* Ba2TiTaO6 [Fm-3m]: r²SCAN+rVV10 unit-cell volume (Z = 4) 526.6 Å³, volume per atom 13.17 Å³
* Mn2NiO3 [P-3m1]: rigid-ion Morse (force field) unit-cell volume 61.87 Å³, number of formula units Z 1
* K2MgSnS4 [I-42m]: LDA unit-cell volume (16 atoms) 369.2 Å³
* NbNiGe [Pnma]: PET-MAD-S 1.6 (machine-learned potential) unit-cell volume 170.0 Å³, number of formula units Z 4, volume per atom 14.16 Å³
* Ba3In [P63/m]: r²SCAN unit-cell volume 387.8 Å³, number of formula units Z 2, volume per atom 48.47 Å³
* WTiSe4 [P-3m1]: PBE+D3(BJ) unit-cell volume 245.0 Å³, number of formula units Z 2
* Pt8GeSi7 [Pm]: MACE-MPA-0 (machine-learned potential) unit-cell volume 246.1 Å³, number of atoms in the cell 16
* Rh3PdAl3 [R-3]: r²SCAN unit-cell volume (hexagonal axes) 568.3 Å³, number of atoms in the cell 42